| Compound | Space group | Theory | Remark | Result |
|---|---|---|---|---|
| Cu1 La4 Mg1 | P4/mmm | PET-OMAD-S (machine-learned potential) | doubtful: it relaxed to a cell whose proportions differ from the given one's by over 8% | unit cell volume (Z = 1) 173.6 Å³; volume per atom 28.93 Å³ |
| F1 N2 P1 Ta2 | Pc | PBE+D3(BJ) | - | unit cell volume (Z = 2) 160.4 Å³ |
| B3 N4 Sc1 | Amm2 | PET-OMat-S (machine-learned potential) | - | unit cell volume 131.0 Å³; number of formula units Z 2 |
| Al | - | GGA-PBE | - | cell volume (4 atoms) 65.75 Å³ |
| N6 Nb4 Ta1 Zr1 | P3m1 | MACE-MPA-0 (machine-learned potential) | - | cell volume V 133.5 Å³; number of formula units Z 1 |
| bcc V | - | PET-MAD-S 1.6 (machine-learned potential) | - | unit-cell volume (2 atoms) 26.94 Å³ |
| Ru8Si9Ge3 | C2 | r²SCAN | - | unit cell volume 567.5 Å³; number of atoms in the cell 40; volume per atom 14.19 Å³ |
| monazite-type LaVO4 | - | r²SCAN | - | unit-cell volume (24 atoms) 333.8 Å³; volume per atom 13.91 Å³ |
| Bi1 Sb1 Te3 | Cc | PET-OMAD-S (machine-learned potential) | - | cell volume V 637.9 Å³; number of atoms in the cell 20 |
| Br5 Mn3 | P2_1/m | r2SCAN+U | - | conventional cell volume (16 atoms) 461.3 Å³ |
| Ag24PaO4(PO4)7 | I23 | r2SCANh | - | unit cell volume 1760 Å³; number of atoms in the cell 128 |
| Ba2 Co1 Li1 N1 | P4/mmm | GGA-PBEsol | - | unit cell volume 116.1 Å³; number of atoms in the cell 5 |
| Ga1 Pt1 Rh2 | P4/mmm | r²SCAN | - | cell volume 56.68 Å³; number of formula units Z 1 |
| Ca2 Mn1 Sb2 | Ibam | r²SCAN | - | unit cell volume (20 atoms) 576.4 Å³; volume per atom 28.82 Å³ |
| Sb3 Sc4 Se1 | Pmm2 | HSE | - | volume of the unit cell 196.4 Å³; number of formula units Z 1 |
| CaIrP | Pmc21 | HSE03 | - | unit cell volume 232.7 Å³; number of formula units Z 4; volume per atom 19.39 Å³ |
| Ir2 Pt1 Rh3 Ti2 | Fmmm | HSE | - | unit cell volume 448.3 Å³; number of atoms in the cell 32; volume per atom 14.01 Å³ |
| wurtzite GaN | P63mc | LDA | - | volume of the unit cell 45.98 Å³; number of atoms in the cell 4; volume per atom 11.50 Å³ |
| Ba1 Se2 Si1 Te1 | Pnma | r²SCAN | - | volume of the conventional unit cell 600.0 Å³; number of formula units Z 4 |
| S3 Ti1 | P2_1/m | HSE | - | conventional cell volume 160.2 Å³; number of atoms in the cell 8 |
| Mo1 Rh1 | P4/mmm | PET-OMAD-S (machine-learned potential) | - | unit cell volume 28.47 Å³; number of atoms in the cell 2 |
| Ca2 Hg1 N1 Sb1 | P4/mmm | TM | - | conventional cell volume (Z = 1) 107.9 Å³ |
| Ag2 In1 Mg1 | Fm-3m | r²SCAN | - | unit cell volume (Z = 4) 299.3 Å³ |
| C6 Hf1 Si3 Ti2 | Cm | GGA-PBE | - | conventional cell volume 295.0 Å³; number of formula units Z 2 |
| Hg1 Mg1 S2 | P3m1 | SevenNet-l3i5+D3(BJ) (machine-learned potential) | - | unit cell volume 96.39 Å³; number of formula units Z 1 |
| Hf1 Mo2 Ta1 | P4/mmm | r²SCAN | - | volume of the unit cell 69.52 Å³; number of atoms in the cell 4 |
| Cs4FeGe2O7 | P-1 | PBE+U | - | cell volume V (14 atoms) 328.6 Å³; volume per atom 23.47 Å³ |
| Ba1 O6 Sr1 Zr2 | P4/mmm | LDA+U | - | cell volume V 140.6 Å³; number of formula units Z 1 |
| As3 Cd2 Sb1 Si2 | P222_1 | r2SCAN+rVV10 | - | volume of the unit cell 804.2 Å³; number of formula units Z 4 |
| Nb3 Se8 V1 | P-6m2 | r2SCAN+D3(BJ) | - | cell volume 261.2 Å³; number of formula units Z 1 |
| Ca1 I2 | I4_1/amd | r2SCAN+rVV10 | - | cell volume V (12 atoms) 495.7 Å³ |
| Zn2AlBiO6 | R3 | MACE-MPA-0 (machine-learned potential) | - | volume of the conventional unit cell (hexagonal axes, Z = 3) 339.7 Å³; volume per atom 11.32 Å³ |